Computed values

- 4H-silicon carbide (P63mc): a calculation of effective masses (r2SCAN on HSE06's structure, without spin-orbit coupling) holes' distance to the next band at their edge 0.00 eV